IrTa<sub>2</sub>W in Fm-3m, no. 225 / mBEEF / unit cell volume (16 atoms) 253.6 Å³
antiperovskite Y3SnC / DFT-LDA / unit cell volume (5 atoms) 109.8 Å³
In2CdS4 in Fd-3m / DFT (PBEsol) / unit cell volume 1280 Å³ / number of formula units Z 8
Ca3Ni5Ga in P-1 / r2SCAN meta-GGA / unit cell volume (Z = 2) 282.1 Å³